First-principles data

[PBEsol+DMFT] AuTiB [P-3m1]: largest lasting moment of a d shell in the paramagnet = 0.077 μB, largest instantaneous moment of a d shell = 1.580 μB, mass enhancement of the quasiparticles = 1.109
[r2SCAN+rVV10] CdYbBaP₂ [Cmc2₁]: plasma frequency = 0.61 eV, rms Fermi velocity = 1.61 ×10⁵ m/s, resistivity times mean free path = 331 ×10⁻¹⁶ Ω m², lowest plasma frequency = 0.35 eV, highest plasma frequency = 0.92 eV, resistivity times mean free path along best axis = 161 ×10⁻¹⁶ Ω m²
[PBEsol+SOC] RuTiBa₂O₆ [Fm-3m]: net moment = 0.20 μB/atom
[DFT (PBEsol)] Cs₂GeCl₅Br [I4mm]: energy of formation = -1.47 eV/atom
[r2SCAN+rVV10] C₆H₁₄N₈O₂ [C2/c]: elastic constant (C44) = 20.3 GPa, elastic constant (C55) = 3.7 GPa, elastic constant (C66) = 1.3 GPa, elastic constant (C15) = 1.6 GPa, elastic constant (C25) = -4.6 GPa, elastic constant (C35) = -6.0 GPa
[DFT (r2SCAN)] PaMg₂N₃ [Immm]: electron density of states mass = 3.2 m_e, effective density of conduction states at 300 K = 1.4e+20 per cm³, distance to the next conduction band = 0.57 eV, hole mass = 0.74 m_e, hole density of states mass = 1.7 m_e, effective density of valence states at 300 K = 5.6e+19 per cm³
[DFT (PBEsol)] Hf₂LaKO₆ [P4/mmm] (remark: doubtful): hole mass (harmonic mean over directions) = 1.534 m_e
[DFT (r2SCAN)] Fe₁₅Ti₂Y₂ [R-3m]: electrons per atom (filled shells, Y 4d) = 2.3, band centre from the Fermi level (filled shells, Y 4d) = -2.21 eV, electrons per atom (filled shells, Ti 3d) = 3.0, band centre from the Fermi level (filled shells, Ti 3d) = -2.01 eV, electrons per atom (filled shells, Fe 3d) = 6.7, band centre from the Fermi level (filled shells, Fe 3d) = -2.52 eV
[HSE06+BSE] ScHOSe [P2₁/m]: binding energy of the lowest direct exciton = 0.288 eV, energy of the lowest bright exciton = 2.570 eV
[DFT (PBEsol)] Sr2Pd6BSi [C2/m], neutral H interstitial, 30-atom cell: density of states within about 0.4 eV of the Fermi level = 0.378 states/eV per atom
[DFT (r2SCAN)] Mn₄P₆ON₁₂ [I-43m]: bulk modulus = 158 GPa
[DFT (r2SCAN)] Ta₂CN [P3m1], -1% biaxial strain parallel to (0001): strain normal to the (0001) plane = 0.921 %